Calculated properties

compound; space group; case; theory; remark; result; measured
CrPaTiO₆ (chromium protactinium titanium oxide); No. 163; -; r2SCAN+U; -; "effective DOS N_v (T = 300 K) 1.2e+20 cm^-3; VB1–VB2 splitting in the spin channel of the VBM 0.16 eV; magnitude of the VBM offset between spin channels 0.22 eV"; -
Ti₄Rh₂In₅ intermetallic; No. 10; -; DFT (r2SCAN); -; bulk modulus K 108 GPa; -
AgBi₂InS₅ (silver bismuth indium sulfide); No. 36; silver antisite on the bismuth site, 4a site, fractional coordinates 0, 0.35, 0.28, growth limit where the defect forms most readily; r2SCAN with HSE06 band edges; further charges may be stable; defect formation enthalpy with the Fermi energy at midgap 0.37 eV; -
Be₅Se₂Te₃; No. 119; -; MGGAC; -; calculated minimum direct band gap 2.920 eV; -
LiZnGe; P-6m2; -; DFT (r2SCAN); -; "imaginary part of the interband dielectric function at 3 eV 22; imaginary part of the interband dielectric function at 5 eV 8.1"; -
GdLuO₃ (gadolinium lutetium oxide); No. 148; -; DFT (r2SCAN); -; total magnetic moment per atom 0.0 μB per atom; -
RhAu₂Zn₈ intermetallic; No. 12; -; DFT (r2SCAN); -; "λ_dip (reflectance) 430 nm; reflectivity at the dip 55 %"; -
S₃SeVY; No. 2; -; r2SCAN+rVV10; -; "single-layer thickness (outermost atoms, center to center) 5.51 angstrom; interlayer spacing in the crystal 6.98 angstrom; minimum interlayer atom–atom distance 3.51 angstrom"; -
NaVTcS₃ (sodium vanadium technetium sulfide); No. 2; -; DFT (r2SCAN); -; m_e* 1.20 m0; -
Cd2Zn3S5; C2; (100) surface, 4.4 Å film; DFT (r2SCAN); -; surface energy σ 0.8 J m-2; -
In₈GaSi (indium gallium silicide); No. 1; -; OFR2; -; DOS within ~0.4 eV of E_F 0.440 states/eV per atom; -
H₈N₈NaO₁₂Rh; No. 202; -; r2SCAN shifted to the HSE06 gap; -; "long-wavelength index of refraction 1.82; electronic dielectric constant 3.30; index of refraction at 589 nm 1.87; reciprocal dispersive power 22; lowest photon energy with direct absorption coefficient α_dir ≥ 1 μm⁻¹ 4.56 eV; calculated excess of the optical onset over the energy gap 0.08 eV"; refractive index 1.68
AsSc₂Se; No. 12; -; DFT (r2SCAN); -; E_f -1.8 eV/atom; -
Te2S5; P42/nmc; -; r2SCAN+rVV10; -; E_f 0.3 eV/atom; -
Sr₄CrRe₂O₁₂ (strontium chromium rhenium oxide); No. 166; -; r2SCAN+U; -; "ρλ figure of merit along the worst transport axis 123 ×10⁻¹⁶ Ω m²; charge-current spin polarization P_j -100 %"; -
ScSe (scandium selenide); No. 187; -; DFT (PBEsol); without LO-TO splitting; top zone-centre optical mode 252 cm^-1; -